DFT-PBEsol gives Ba$_2$MgMoO$_6$ (Fm$\bar{3}$m, No. 225) a lowest optical phonon at the zone centre (negative if imaginary) of 117.5 cm⁻¹, a mean linear thermal expansion coefficient at 300 K of 10.70 10⁻⁶/K, a mean Grüneisen parameter at 300 K of 1.703, a heat capacity at constant pressure at 300 K of 203.3 J/(mol K) and an entropy at 298.15 K of 219.9 J/(mol K).
DFT-r2SCAN gives ZrOSe (P213) a vibrational entropy (50 K) of 4.8 J/(mol K), a vibrational entropy (100 K) of 20.1 J/(mol K), a vibrational entropy (200 K) of 51.3 J/(mol K), a vibrational entropy (298 K) of 75.6 J/(mol K), a vibrational entropy (600 K) of 123.9 J/(mol K) and a vibrational entropy (1000 K) of 161.1 J/(mol K).
DFT-r2SCAN predicts that GaCr$_3$VSe$_8$ (R3m, No. 160) has an energy above hull of 10 meV/atom, a cohesive energy of 3.76 eV/atom, a states at Fermi level of 0.32 per eV per atom, an unenhanced Sommerfeld coefficient of 9.9 mJ/(mol K²) and a density of 5.39 g/cm³.
DFT-r2SCAN gives La$_2$MgVN (P4/mmm, No. 123) an energy above hull of 48 meV/atom, a cohesive energy of 4.47 eV/atom, a states at Fermi level of 0.50 per eV per atom, an unenhanced Sommerfeld coefficient of 5.85 mJ/(mol K²) and a density of 5.35 g/cm³.
r2SCAN+rVV10 predicts that ThTe$_2$I$_2$ (C2/m, No. 12) has an isochoric heat capacity (50 K) of 75.0 J/(mol K), an isochoric heat capacity (100 K) of 106.5 J/(mol K), an isochoric heat capacity (200 K) of 119.5 J/(mol K), an isochoric heat capacity (298 K) of 122.5 J/(mol K), an isochoric heat capacity (600 K) of 124.0 J/(mol K) and an isochoric heat capacity (1000 K) of 124.5 J/(mol K).
r2SCAN+U gives hexagonal perovskite Ba$_3$NiIr$_2$O$_9$ an isochoric heat capacity (50 K) of 75 J/(mol K), an isochoric heat capacity (100 K) of 164 J/(mol K), an isochoric heat capacity (200 K) of 264 J/(mol K), an isochoric heat capacity (298 K) of 310 J/(mol K), an isochoric heat capacity (600 K) of 356 J/(mol K) and an isochoric heat capacity (1000 K) of 368 J/(mol K).
PBEsol+DMFT predicts that HfNiC (P-62m) has an electronic heat capacity coefficient γ of 0.825 mJ/(mol K²).
PET-OMat, by thermodynamic integration gives Ti$_2$Ni$_3$Si (P6$_3$/mmc, No. 194) a melting point by a universal potential of 1334 K, a heat of fusion by a universal potential of 107.4 kJ/mol and a change of volume on melting by a universal potential of 4.0 %.
DFT-r2SCAN predicts that Y$_4$PtS$_3$ (Cmmm, No. 65) has an energy above hull of 37 meV/atom, a cohesive energy of 5.89 eV/atom, a states at Fermi level of 0.45 per eV per atom, an unenhanced Sommerfeld coefficient of 8.40 mJ/(mol K²), a density of 6.05 g/cm³ and a formation energy with spin-orbit coupling of -2.007 eV/atom.
DFT-r2SCAN predicts that W$_{10}$Si$_3$B$_3$ (Fmm2, No. 42) has an energy above hull of 64 meV/atom, a cohesive energy of 7.20 eV/atom, a states at Fermi level of 0.51 per eV per atom, an unenhanced Sommerfeld coefficient of 19.4 mJ/(mol K²), a density of 15.51 g/cm³ and a formation energy with spin-orbit coupling of -0.165 eV/atom.
PBEsol+DMFT predicts that La$_2$Ni$_4$InSi$_3$ (P$\bar{4}$m2, No. 115) (-3% uniaxial deformation along [100]) has an electronic heat capacity coefficient γ of 17.72 mJ/(mol K²).
PBEsol+DMFT predicts that ordered Hf$_{0.5}$Zr$_{0.5}$Mo (P4/mmm, No. 123) has an electronic heat capacity coefficient γ of 10.000 mJ/(mol K²).
PBEsol, quasi-harmonic to first order, at constant pressure, with the electrons' part, if any gives zinc orthosilicate-II (Zn2SiO4) a heat capacity at constant pressure at 300 K by PBEsol of 125.3 J/(mol K). When Zn2SiO4 (R-3) is measured, the heat capacity is 29.48 cal/(mol K) (single crystal, 298.15 K).
DFT-r2SCAN gives Ag$_3$Au$_2$Ga$_3$ (Cmcm, No. 63) an energy above hull of 68 meV/atom, a cohesive energy of 3.07 eV/atom, a states at Fermi level of 0.26 per eV per atom, an unenhanced Sommerfeld coefficient of 4.88 mJ/(mol K²), a density of 11.11 g/cm³ and a formation energy with spin-orbit coupling of -0.081 eV/atom.
PBEsol+DMFT predicts that HfRuNiZn (Pmmm) has an electronic heat capacity coefficient γ of 1.772 mJ/(mol K²).
DFT-r2SCAN predicts that ordered SrZn$_2$Sn$_{0.5}$Si$_{1.5}$ (P$\bar{4}$m2, No. 115) has an energy above hull of 50 meV/atom, a cohesive energy of 3.00 eV/atom, a states at Fermi level of 0.16 per eV per atom, an unenhanced Sommerfeld coefficient of 1.85 mJ/(mol K²), a density of 5.23 g/cm³ and a formation energy with spin-orbit coupling of -0.328 eV/atom.
PBEsol+DMFT gives Ti2InGa (P4/mmm) an electronic heat capacity coefficient γ of 9.620 mJ/(mol K²).
PBEsol+DMFT predicts that PdSn (P6/mmm, No. 191) has an electronic heat capacity coefficient γ of 2.756 mJ/(mol K²).
DFT-r2SCAN gives type-II clathrate Si (Fd-3m) a vibrational entropy (50 K) of 0.7 J/(mol K), a vibrational entropy (100 K) of 3.9 J/(mol K), a vibrational entropy (200 K) of 11.9 J/(mol K), a vibrational entropy (298 K) of 19.1 J/(mol K), a vibrational entropy (600 K) of 34.6 J/(mol K) and a vibrational entropy (1000 K) of 46.8 J/(mol K). In experiments on Si (cubic, Fd-3m), the standard entropy is 4.5 cal/(mol K).
r2SCAN+rVV10 gives 4H-niobium(IV) selenide (NbSe2) (P$\bar{6}$m2, No. 187) a vibrational entropy (50 K) of 8.4 J/(mol K), a vibrational entropy (100 K) of 30.0 J/(mol K), a vibrational entropy (200 K) of 69.0 J/(mol K), a vibrational entropy (298 K) of 96.0 J/(mol K), a vibrational entropy (600 K) of 146.4 J/(mol K) and a vibrational entropy (1000 K) of 184.2 J/(mol K). Measurements on NbSe2 (P63/mmc) find a standard entropy of 103.5 J/(mol K) (298.15 K).
DFT-r2SCAN gives Zr$_4$C$_3$As (P6$_3$/mmc, No. 194) an energy above hull of 2 meV/atom, a cohesive energy of 7.14 eV/atom, a states at Fermi level of 0.23 per eV per atom, an unenhanced Sommerfeld coefficient of 4.40 mJ/(mol K²) and a density of 6.70 g/cm³.
DFT-r2SCAN gives W4FeIr5 (P4/mmm) an energy above hull of 31 meV/atom, a cohesive energy of 7.48 eV/atom, a states at Fermi level of 0.44 per eV per atom, an unenhanced Sommerfeld coefficient of 10.3 mJ/(mol K²), a density of 19.96 g/cm³ and a formation energy with spin-orbit coupling of -0.256 eV/atom.
DFT-r2SCAN predicts that Ag$_3$BiSe$_4$ (C2/m, No. 12) has an energy above hull of 28 meV/atom, a cohesive energy of 2.81 eV/atom, a states at Fermi level of 0.36 per eV per atom, an unenhanced Sommerfeld coefficient of 6.72 mJ/(mol K²), a density of 7.57 g/cm³ and a formation energy with spin-orbit coupling of -0.157 eV/atom.
DFT-r2SCAN gives ZrRh (Cmcm, No. 63) an energy above hull of 20 meV/atom, a cohesive energy of 6.42 eV/atom, a states at Fermi level of 0.70 per eV per atom, an unenhanced Sommerfeld coefficient of 3.28 mJ/(mol K²) and a density of 8.95 g/cm³.
DFT-r2SCAN predicts that LaY$_2$In (I$\bar{4}$m2, No. 119) has an energy above hull of 72 meV/atom, a cohesive energy of 3.95 eV/atom, a states at Fermi level of 0.87 per eV per atom, an unenhanced Sommerfeld coefficient of 8.24 mJ/(mol K²) and a density of 5.90 g/cm³.
PBEsol+DMFT predicts that the (001) PdAgO$_2$ surface (P2/m, No. 10) (14.0 Å thick film) has an electronic heat capacity coefficient γ of 10.640 mJ/(mol K²).
DFT-r2SCAN predicts that CaPdIn (Pnma, No. 62) has a vibrational entropy (50 K) of 16.8 J/(mol K), a vibrational entropy (100 K) of 48.6 J/(mol K), a vibrational entropy (200 K) of 93.6 J/(mol K), a vibrational entropy (298 K) of 122.1 J/(mol K), a vibrational entropy (600 K) of 173.7 J/(mol K) and a vibrational entropy (1000 K) of 211.8 J/(mol K).
DFT-r2SCAN predicts that Ba$_3$In$_2$MoO$_9$ (Immm, No. 71) has a vibrational entropy (50 K) of 36 J/(mol K), a vibrational entropy (100 K) of 122 J/(mol K), a vibrational entropy (200 K) of 273 J/(mol K), a vibrational entropy (298 K) of 388 J/(mol K), a vibrational entropy (600 K) of 622 J/(mol K) and a vibrational entropy (1000 K) of 808 J/(mol K).
DFT-r2SCAN predicts that Fe$_2$CoPt$_9$ (P4/mmm, No. 123) has an energy above hull of 0.0 meV/atom, a cohesive energy of 5.68 eV/atom, a states at Fermi level of 0.77 per eV per atom, an unenhanced Sommerfeld coefficient of 21.7 mJ/(mol K²), a density of 18.27 g/cm³ and a formation energy with spin-orbit coupling of -0.225 eV/atom.
PBEsol+DMFT gives HfFeGa$_5$ (P4/mmm, No. 123) an electronic heat capacity coefficient γ of 7.595 mJ/(mol K²).
DFT-r2SCAN gives BaAg2Al4 (Cmmm) an energy above hull of 100 meV/atom, a cohesive energy of 3.31 eV/atom, a states at Fermi level of 0.38 per eV per atom, an unenhanced Sommerfeld coefficient of 6.30 mJ/(mol K²) and a density of 5.09 g/cm³.
DFT-r2SCAN predicts that La4Si7 (C2221) has an energy above hull of 2 meV/atom, a cohesive energy of 5.14 eV/atom, a states at Fermi level of 0.45 per eV per atom, an unenhanced Sommerfeld coefficient of 11.7 mJ/(mol K²) and a density of 4.90 g/cm³.